Ra₂TeSe (space group R3̄m) by DFT-HSE06 => calculated E_gap 2.64 eV
Nb5MoGeSb (space group Pmm2) by DFT-r2SCAN => magnetization M 0.00 Bohr magnetons per atom
cubic LiH(100)/rhombohedral Cs₂O(101̄4), fit 2 by r2SCAN+rVV10 => work of separation 0.489 J m-2, minimum atom–atom distance between film and substrate 1.88 angstrom, interface dipole Δ 2.06 eV
BaCsPS₄ (space group Pnma) by r2SCAN+rVV10 => shear modulus 12.6 GPa, Young's modulus (Y) 32.5 GPa, Poisson ratio (ν) 0.29, crystal density 3.59 g/cm3, bulk modulus (K) 25.9 GPa, universal anisotropy index A^U 0.88
PrK₂Br₅ (space group Pnma) by r2SCAN+rVV10 shifted to the HSE06 gap => refractive index n (λ → ∞) 1.84, ion-clamped dielectric constant 3.38, index of refraction n for 589 nm light 1.88, long-wavelength refractive-index anisotropy 0.016, double refraction for 589 nm light 0.017, Vd 30
Pt₃Ir₂ (space group R3̄m) by DFT-r2SCAN (remark: metallic, and in good metals electrons carry most of the heat) => ratio of bulk modulus to shear modulus 2.96, speed of longitudinal sound waves 4.53 km s⁻¹, shear wave velocity 2.19 km s⁻¹, average sound speed v_avg 2.46 km s⁻¹, Debye temperature TD 298 K, theoretical minimum κL 0.82 W m⁻¹ K⁻¹
InPd₃Sc₄ (space group R3̄m) by DFT-r2SCAN => closest Sc–Pd contact distance 2.74 angstrom, closest Sc–In contact distance 2.97 angstrom
HfSc₃Li₃Se₈ (space group R3̄m) by r2SCAN + SOC => valence-band ΔSO 0.46 eV, SOC-induced valence-band spin splitting 0.00 meV, spin-splitting coefficient αVB 0.00 eV Å, conduction-band spin-orbit splitting ΔSO 0.059 eV, conduction-band spin splitting 0.00 meV
BaSbO₄B (space group Pnma), Te dopant on a Sb site, in the growth that favours it most by r2SCAN with HSE06 band edges => formation energy in the +1 charge state with the Fermi level at the valence band maximum -1.11 eV, formation energy in the 0 charge state with the Fermi level at the valence band maximum 2.05 eV, formation energy in the -1 charge state with the Fermi level at the valence band maximum 4.41 eV, formation energy in the -2 charge state with the Fermi level at the valence band maximum 7.56 eV, formation energy in the -3 charge state with the Fermi level at the valence band maximum 10.29 eV
ZnRh₅Ca₂As₂ (space group P4/mbm) by DFT-r2SCAN => bare conduction-electron plasma energy Ep 2.84 eV, lowest principal unscreened plasma frequency 1.70 eV, lowest bulk plasmon energy 11.67 eV, −Re(ε)/Im(ε) at a wavelength of 633 nm 0.14, solar absorptivity of the opaque material 44 %, luminous transmittance of a 10 nm thick film 28 %
BiLaK₂S₄ (space group P2/m) by r2SCAN+rVV10 => calculated E_gap 2.40 eV
Ca4O3F2 (space group C2/m), holes by HSE06 + SOC => thermopower at 900 K for a doping level of 1e+18 cm⁻³ 808 μV K⁻¹, thermopower at 900 K for a doping level of 1e+19 cm⁻³ 609 μV K⁻¹, thermopower at 900 K for a doping level of 1e+20 cm⁻³ 412 μV K⁻¹, thermopower at 900 K for a doping level of 1e+21 cm⁻³ 218 μV K⁻¹
Rb2TlFeCl6 (space group R-3m) by r2SCAN+U+rVV10 shifted to the HSE06 gap => calculated excess of the optical onset over the energy gap 0.01 eV, direct absorption edge (α = 10 μm⁻¹) 2.45 eV, direct absorption coefficient at 589 nm 0.00 per μm, limiting efficiency of a 0.5-micrometre-thick solar cell based on the direct absorption spectrum 16.4 %
melilite-type Be₂Eu₂SiO₇ by DFT-r2SCAN => hull distance 0.0 meV per atom, cohesive energy 6.18 eV atom⁻¹, crystal density 5.83 g/cm3
Al₂₂W₄₉Zn₂₉ glass by DFT-r2SCAN (remark: a learned potential made the glass; some cells are partly ordered) => isochoric specific heat capacity from harmonic phonons at 500 K 0.211 J g⁻¹ K⁻¹, isochoric specific heat capacity from harmonic phonons at 600 K 0.213 J g⁻¹ K⁻¹
BiS2 (space group P21) by HSE06 + SOC => intrinsic conductivity per unit relaxation time (σ/τ) at T = 600 K 0.00053 ×10¹⁸ per Ω m s, intrinsic conductivity per unit relaxation time (σ/τ) at T = 900 K 0.023 ×10¹⁸ per Ω m s
BiSiSe3 (space group R-3), Br on Se's site, in the growth that favours it most by r2SCAN+rVV10 with HSE06 band edges => formation energy with the Fermi level at midgap 0.65 eV
Mn₄B₂S₆O₂₅ (space group P3̄) by r2SCAN+U => bulk modulus 56 GPa
Sr3Zn2 (space group P4/mbm) by DFT-r2SCAN => shear modulus 8.1 GPa, Young's modulus (Y) 21.6 GPa, Poisson ratio (ν) 0.34, crystal density 3.72 g/cm3, bulk modulus (K) 22.3 GPa, universal anisotropy index A^U 6.3
ScPd2Sb (space group Pmmn) by DFT-r2SCAN => mean imaginary part of the interband dielectric function from 800 to 2500 nm 27
Ga₃AsTeSe₂ (space group Cm), at 300 K by r2SCAN+rVV10 => cutoff frequency for 50% of the phonon heat transport in 100 nm grains 58 1/cm, cutoff frequency for 90% of the phonon heat transport in 100 nm grains 98 1/cm
Ni₃Fe (space group I4/mmm) by DFT-PBEsol => second-order elastic constant C12 183.0 GPa, second-order elastic constant C13 180.2 GPa, second-order elastic constant C33 312.3 GPa, second-order elastic constant C44 147.9 GPa, maximum local spin moment 2.781 Bohr magnetons, νH 0.294; vs lab value: Ni3Fe (Cu3Au type, Pm-3m): ordered moment = 2.99 μB (for Fe, ordered state)
I-42d AgAlS2(110) on F-43m ZnS(110) by r2SCAN+rVV10 => work of separation 0.50 J m-2, d_min across the interface 2.35 angstrom, interface dipole Δ 0.33 eV
SrMgSn3 (space group I-4m2) by DFT-r2SCAN => D(EF) with spin-orbit interaction 0.44 per eV per atom
Co₅Zn₄₀Zr₅₅ glass by DFT-r2SCAN (remark: a learned potential made the glass) => isochoric specific heat capacity from harmonic phonons at 500 K 0.309 J g⁻¹ K⁻¹, isochoric specific heat capacity from harmonic phonons at 600 K 0.310 J g⁻¹ K⁻¹
RuNi3Si8 (space group Pm-3m) by DFT-PBEsol => cell volume per atom 13.4 A^3/atom
YNb2Fe2 (space group I4/mmm), neutral N interstitial, 25-atom cell by optB88-vdW => DOS within ~0.4 eV of EF 0.793 states/eV per atom
Pu₃Tl₂LiO₁₂ (space group R3̄m) by r2SCAN shifted to the HSE06 gap => refractive index perpendicular to the c axis at 589 nm 2.61, refractive index along the c axis at 589 nm 2.26
orthorhombic SrGd₂O₄(001)/cubic Gd₂Ti₂O₇(110) interface by r2SCAN+rVV10 with HSE06 band edges (remark: 4f levels left out) => barrier height for holes going from the film to the substrate 0.53 eV, barrier height for electrons going from the substrate to the film 1.13 eV
YbBr2 (space group Pnnm), (110) surface, 9.3 Å film by sX-LDA (remark: 4f levels left out) => surface EA 3.21 eV
Co₂FeTa (space group P4/mmm) by DFT-r2SCAN => enthalpy of formation -0.03 eV atom⁻¹
MnV₂ (space group I4/mmm), -1.5% biaxial strain in the (110) plane, other dimensions held by PET-OMat-S (machine-learned potential) => E(ε) − E(0) 8.661 meV per atom, avg. in-plane stress (+ = tension) -7.749 GPa